[HSE06] RbNbO3 [P4mm], N on O's site, site 2c at 0.5 0 0.6: transition level above valence band (0/-1) = 1.52 eV, transition level below conduction band (0/-1) = 1.54 eV
[r2SCAN with HSE06 band edges] kesterite Cu2ZnSnSe4 [I-4], Zn on Cu's site, site 2a at 0 0 0: transition level above valence band (+1/0) = 0.77 eV, transition level below conduction band (+1/0) = 0.01 eV
[HSE06] a-Sr20Ti20O60, H in an interstitial position (H_i), mean value for the sites sampled (remark: this method failed its lab check; a learned potential made the glass): transition level above valence band (+1/-1) = 3.86 eV, transition level below conduction band (+1/-1) = 0.94 eV
[DD-RSH-CAM] fergusonite terbium tantalate, vacant O site (Va_O), 8f site at (0.24, 0.47, 0.21) (remark: 4f levels left out): transition level above valence band (+2/+1) = 4.25 eV, transition level below conduction band (+2/+1) = 2.72 eV, transition level above valence band (+1/0) = 4.66 eV, transition level below conduction band (+1/0) = 2.31 eV, transition level above valence band (0/-1) = 5.96 eV, transition level below conduction band (0/-1) = 1.02 eV
[r2SCAN+rVV10 with HSE06 band edges] W3MoS8 [P-6m2], S vacancy, site 2h at 1/3 2/3 0.44: transition level above valence band (0/-1) = 0.82 eV, transition level below conduction band (0/-1) = 0.50 eV
[HSE06] MoO3 (molybdic oxide) [P6_3/m, hexagonal], S-for-O substitution (S_O), Wyckoff position 6h (0.01, 0.28, 0.25) (remark: further charges may be stable): transition level above valence band (+4/+3) = 1.79 eV, transition level below conduction band (+4/+3) = 2.53 eV, transition level above valence band (+3/+2) = 2.11 eV, transition level below conduction band (+3/+2) = 2.22 eV, transition level above valence band (+2/0) = 2.12 eV, transition level below conduction band (+2/0) = 2.20 eV
[HSE06] delafossite CuRhO₂, substitutional Dy impurity at the Cu site (remark: further charges may be stable; 4f levels left out): transition level above valence band (+2/+1) = 2.00 eV, transition level below conduction band (+2/+1) = 0.25 eV, transition level above valence band (+1/0) = 2.19 eV, transition level below conduction band (+1/0) = 0.06 eV
[HSE06] ferroelectric LiTaO3 [R3c], Li on Ta's site: transition level above valence band (0/-4) = 2.05 eV, transition level below conduction band (0/-4) = 3.36 eV